DFT results

tungstenite (tungsten(IV) sulfide) (P6₃/mmc); r²SCAN; dimensionless Fröhlich hole–LO-phonon coupling strength: 0.0027; dimensionless Fröhlich coupling strength for conduction electrons: 0.0024
alpha-aluminum orthoarsenate; r²SCAN; dimensionless Fröhlich hole–LO-phonon coupling strength: 7.5; dimensionless Fröhlich coupling strength for conduction electrons: 1.8